| Formula | Space group | Method | Remark | Result |
|---|---|---|---|---|
| tetragonal Al2TeSe2 | I41md, tetragonal | r2SCAN+rVV10 | - | rms thermal displacement of Al atoms parallel to c at 298 K 0.114 Å; rms displacement of Al perpendicular to c at 298 K 0.113 Å; rms thermal displacement of Te atoms parallel to c at 298 K 0.122 Å; rms displacement of Te perpendicular to c at 298 K 0.148 Å; rms thermal displacement of Se atoms parallel to c at 298 K 0.110 Å; rms displacement of Se perpendicular to c at 298 K 0.110 Å |
| Sr2BiPdO6 | P21/c | r2SCAN | - | C46 1.9 GPa |
| TiTa5 | C2/m | PBEsol | - | lowest zone-centre optic mode frequency (negative when imaginary) 76.57 cm⁻¹ |
| monoclinic Tl8S3Cl2(22-1) | C2/m, monoclinic | r2SCAN+rVV10 | perhaps lowered by a distortion | surface energy σ 0.30 J/m² |
| tetragonal Cs2TcCl5F | I4mm, tetragonal | r2SCAN+rVV10 | - | formation energy -1.96 eV/atom |
| a-Ta2O5–SiO2–ZnO (66.7 mol% Ta2O5, 20 mol% SiO2, 13.3 mol% ZnO) | - | r2SCAN | a learned potential made the glass | static relative permittivity ε_r 17.185 |
| film of Ir(001) on Na2O(111) (antifluorite type) | - | r2SCAN+rVV10 | this method failed a lab check: a work of adhesion's change between two substrates | ideal work of separation 0.83 J/m²; min(W_sep, 2γ_metal) 0.83 J/m²; contact angle 140 ° |
| orthorhombic ordered SrSn0.5Ge0.5 | Amm2, orthorhombic | r2SCAN | - | interband imaginary permittivity ε″ at 0.5 eV 8.7; interband imaginary permittivity ε″ at 0.75 eV 11; interband imaginary permittivity ε″ at 1 eV 5.6; interband imaginary permittivity ε″ at 1.25 eV 3.5; interband imaginary permittivity ε″ at 1.5 eV 4.9; interband imaginary permittivity ε″ at 2 eV 13 |